Simulation summary

Ni2PdCoN (P4/mmm, #123) was studied in PBEsol+SOC (remark: not the ground state), where its net magnetization equals 0.00 μB/atom. Within r2SCAN+rVV10, C3H10BaNO9P3 (P-1, #2) is found to have an elastic stiffness C24 of -3.9 GPa, an elastic stiffness C25 of -3.2 GPa, an elastic stiffness C26 of -0.4 GPa, an elastic stiffness C34 of -16.0 GPa, an elastic stiffness C35 of -4.1 GPa and an elastic stiffness C36 of -5.4 GPa. Within r2SCAN meta-GGA, SrAg2ZnIn (Imm2) is found to have a cell volume per atom of 23.4 Å3/atom. Within r2SCAN meta-GGA, Zn3PtAc2 (Pmm2, #25) is found to have a real dielectric function ε_1(633 nm) of -14 and an ε_2 at 633 nm of 12. LiSrIn (Imma) was studied in r2SCAN meta-GGA, where its distance to the convex hull equals 17 meV/atom, its E_coh equals 2.31 eV/atom and its calculated density equals 4.07 g/cc. V2NbSi6 (C222, #21) was studied in r2SCAN meta-GGA, where its electronic DOS in a window of about ±0.2 eV centered on the Fermi energy equals 0.467 states/eV per atom. Within r2SCAN meta-GGA, Na2Ba6Ru2V2O17 (P63/mmc) is found to have a net magnetization of 0.00 μB/atom. the Zn3PtCa(110) surface (Cmcm, #63) (10.3 Å thick) was studied in SOGGA (remark: doubtful: it includes the strain energy of another functional's geometry), where its surface energy γ equals 1.12 J/m2.